At the DFT-PBEsol level, trigonal BaSi2 shows a volume of the conventional unit cell (Z = 1) of 73.16 Å³ and a volume per atom of 24.39 Å³. At the DFT (r2SCAN) level, Sc3AgS (space group Cmcm) shows a cell volume (Z = 4) of 411.8 Å³. At the PET-OMAD-S (machine-learned potential) level, AlCu (space group #166) shows a unit cell volume (hexagonal axes) of 79.50 Å³, a number of formula units Z of 3 and a volume per atom of 13.25 Å³. According to PET-OMat-S (machine-learned potential), AgZnAs (space group P63mc) has a unit-cell volume (Z = 2) of 126.9 Å³. At the hybrid DFT (HSE06) level, SrTeO3 (space group #11) shows a unit cell volume (10 atoms) of 166.9 Å³ and a volume per atom of 16.69 Å³. According to r²SCANh, Zn16TcP7N24 (space group #6) has a volume of the conventional unit cell (48 atoms) of 509.3 Å³ and a volume per atom of 10.61 Å³. At the r²SCAN+rVV10 level, Al2CrTe4 (space group #164) shows a unit cell volume of 209.8 Å³, a number of formula units Z of 1 and a volume per atom of 29.97 Å³. According to r²SCAN+rVV10, CsNaLa2O4 (space group #26) has a unit cell volume of 314.4 Å³ and a number of atoms in the cell of 16. At the DFT (r2SCAN) level, Mo2Rh2Cu (space group #107) shows a unit cell volume of 139.8 Å³, a number of formula units Z of 2 and a volume per atom of 13.98 Å³. According to EAM (force field), NiAl (space group #164) (remark: doubtful: it relaxed to a cell whose proportions differ from the given one's by over 8%) has a unit cell volume of 54.79 Å³ and a number of atoms in the cell of 4. At the HSE06+D3(BJ) level, Ge3H10Cl2N2O4 (space group #2) shows a conventional cell volume (42 atoms) of 523.4 Å³. At the DFT (r2SCAN) level, YCoSn (space group Pnma) shows a conventional cell volume of 252.8 Å³ and a number of formula units Z of 4. According to DFT (r2SCAN), Na2CoNiGe2 (space group #115) has a volume of the conventional unit cell (6 atoms) of 109.4 Å³. According to DFT (r2SCAN), TlInZnSiTe4 (space group #23) has a cell volume of 495.1 Å³ and a number of atoms in the cell of 16. According to hybrid DFT (HSE06), stannite Cu2CdSiTe4 (space group #121) has a cell volume of 452.3 Å³ and a number of atoms in the cell of 16. According to DFT-PBEsol, La6LuScO2 (space group #225) has a conventional cell volume of 1032 Å³, a number of formula units Z of 4 and a volume per atom of 25.79 Å³.